| Crystal | Symmetry | Theory | Result |
|---|---|---|---|
| K2GeF6 | P-3m1 | MACE-MPA-0 (machine-learned potential) | cell volume (9 atoms) 136.7 Å³; volume per atom 15.19 Å³ |
| Pd₃Ge₂ | #164 | r2SCAN | cell volume (5 atoms) 81.74 Å³ |
| BeAg2I3Br | Cm | r2SCAN | cell volume (Z = 2) 477.3 Å³; volume per atom 34.09 Å³ |
| AgCu₂Al | #216 | MACE-MPA-0 (machine-learned potential) | cell volume (16 atoms) 226.1 Å³ |
| spinel Yb₂MgS₄ | - | r2SCAN | cell volume 1334 Å³; number of atoms in the cell 56 |
| Sn4SbAsSe2 | P2/m | r²SCAN+rVV10 | cell volume (Z = 1) 209.1 Å³; volume per atom 26.14 Å³ |
| C₃S₂Cl₄ | #63 | r²SCAN+D4 | cell volume 811.8 Å³; number of formula units Z 4 |
| Mn₅Fe₅Si₆ | #38 | PBE | cell volume 379.5 Å³; number of atoms in the cell 32 |
| Fe₃PdN | #221 | PBEsol | cell volume 54.72 Å³; number of formula units Z 1 |
| Zr₄Rh₄Sb₃As | #215 | PBEsol | cell volume 238.5 Å³; number of formula units Z 1 |
| BaAg₂Se₂ | #139 | PBEsol | cell volume 237.6 Å³; number of formula units Z 2 |
| Ba₃Mg₂Zn | #123 | r²SCAN+D4 | cell volume 232.0 Å³; number of formula units Z 1 |
| Rh₃Pt₂Ge | #156 | r²SCAN+rVV10 | cell volume 341.3 Å³; number of formula units Z 4 |
| Al₃Ni₂ | #166 | PBE | cell volume (hexagonal axes, Z = 3) 206.3 Å³ |
| Ga₂SnI₆ | #146 | SCAN+rVV10 | cell volume (hexagonal axes) 1079 Å³; number of formula units Z 3; volume per atom 39.97 Å³ |
| La₂Sc | #71 | r2SCAN | cell volume (6 atoms) 196.5 Å³ |
| K₄Nb₂S₁₁ | #29 | LDA | cell volume (68 atoms) 1612 Å³ |
| anatase titanium dioxide | #141 | r2SCAN | cell volume (Z = 4) 137.6 Å³ |
| Ge₉C | #8 | PBEsol | cell volume 407.2 Å³; number of atoms in the cell 20 |
| SrAgAs | #194 | r2SCAN | cell volume 149.5 Å³; number of formula units Z 2; volume per atom 24.91 Å³ |
| MgCdSe2 | I41/amd | vdW-DF2 | cell volume 388.3 Å³; number of formula units Z 4; volume per atom 24.27 Å³ |
| Tl2MnC2O6 | R-3 | PBE+U | cell volume (hexagonal axes, 33 atoms) 572.6 Å³ |
| Sc₂Cu₃ | #139 | HSE06 | cell volume (Z = 2) 161.9 Å³; volume per atom 16.19 Å³ |
| LiAuSn | #194 | SevenNet-l3i5 (machine-learned potential) | cell volume (6 atoms) 120.3 Å³; volume per atom 20.05 Å³ |